Simulation summary

Compound, Symmetry, System, Theory, Remark, Electronic heat capacity coefficient γ [mJ/(mol K²)]
Ni4 Rh1, No. 87, -, PBEsol+DMFT, -, 54.90
Ru3 Sc2 Sn1, No. 12, -, PBEsol+DMFT, -, 12.036
Hf2TiN2, C2/m, -, PBEsol+DMFT, -, 5.160
Hf2 Mg2 Pd1, No. 139, -, PBEsol+DMFT, -, 12.010
Ni7 Pt1, No. 187, "+1.5% uniaxial strain along [11-20], other dimensions held", PBEsol+DMFT, -, 143.60
CrFeCoGaC, Pmmm, -, PBEsol+DMFT, -, 53.40
Ba1 Rh2 Sb2, No. 139, -, PBEsol+DMFT, -, 12.585
Hf2TiTe6, P-3m1, -, PBEsol+DMFT, -, 7.380
Pt4 Rh1, No. 166, -, PBEsol+DMFT, -, 25.805
S4 Ta1 V1, No. 13, -, PBEsol+DMFT, -, 12.594
Hf1 Nb1 S8 Sn2, No. 12, -, PBEsol+DMFT, -, 15.48
Nb1 O4 Ru1, No. 31, 2 + 2 superlattice, PBEsol+DMFT, -, 11.376
As2 Ni2 Zr1, No. 139, -, PBEsol+DMFT, -, 6.240
C3 Nb1 Si1 W1, No. 8, -, PBEsol+DMFT, -, 6.258
Al2 Ga1 Ni9, No. 123, -, PBEsol+DMFT, -, 63.11
C1 Co2 In1 Rh1, No. 123, on the lattice of MgRhCo2C, PBEsol+DMFT, -, 8.080
CuAl2-type Ta2Ni, No. 140, +1% biaxial strain in the (100) plane, PBEsol+DMFT, -, 7.929
Ni1 Sb1 Zr1, No. 186, -, PBEsol+DMFT, -, 3.627
Cr1 Ge1 Ta1, No. 189, -, PBEsol+DMFT, -, 3.936
Si1 Ta1 V1, No. 129, -, PBEsol+DMFT, -, 7.584
Pd5 Ti3, No. 123, +1.5% biaxial strain in the (001) plane, PBEsol+DMFT, -, 13.160
Al2 Cu4 Ti3, No. 164, -, PBEsol+DMFT, -, 34.416
HfFeBC, P4/nmm, "+4.5% biaxial strain in the (001) plane, other dimensions held", PBEsol+DMFT, not the ground state, 17.788
L10 CoPt, -, -, PBEsol+DMFT, -, 36.74
A15 V3Ir, No. 223, -, PBEsol+DMFT, -, 7.596
Rh1 Ta5, No. 65, -, PBEsol+DMFT, -, 10.878
HfMoSe3Te, P3m1, -, PBEsol+DMFT, -, 2.976
Ag2 Cu6 Ni3 Rh1, No. 107, -, PBEsol+DMFT, -, 51.22
Se4 Te2 Ti3, No. 156, at 3 GPa, PBEsol+DMFT, -, 9.657
Co2 Mg1 Nb1, No. 225, -, PBEsol+DMFT, -, 19.132
VZnCd2Ga3, C2/m, -, PBEsol+DMFT, -, 6.384
As3 Nb3 P2 Sb1 Ta3, No. 5, -, PBEsol+DMFT, -, 2.62